First-principles data

According to r2SCAN+rVV10, triclinic Sc5Te4Se4 (space group P1, No. 1) has a magnetic moment of 0.00 μB/formula unit.

At the AM05 level, Fe6BGe2 (space group P-62m) shows a net moment of 12.56 μB/formula unit.